RaLa<sub>2</sub>ZnS<sub>5</sub> in I4/mcm / r2SCAN+rVV10 shifted to the HSE06 gap / calculated absorption onset relative to the band gap 0.83 eV / direct absorption edge (α = 10 μm⁻¹) 3.58 eV / α<sub>direct</sub> at λ = 589 nm 0.00 per μm / η<sub>max</sub> of an ideal 0.5 μm thick solar cell (direct transitions only) 4.8 %
Ag<sub>6</sub>BrF<sub>7</sub> in R3 / r2SCAN shifted to the HSE06 gap / calculated absorption onset relative to the band gap 0.03 eV / direct absorption edge (α = 10 μm⁻¹) 0.33 eV / α<sub>direct</sub> at λ = 589 nm 15 per μm / η<sub>max</sub> of an ideal 0.5 μm thick solar cell (direct transitions only) 4.0 %